Calculated properties

NaCaHgBi in F-43m, No. 216 | r²SCAN+rVV10 | cell volume V (Z = 4) 438.9 Å³
PtAgCu6 in P4/mmm, No. 123 | DFT-HSE06 | volume of the unit cell (8 atoms) 105.1 Å³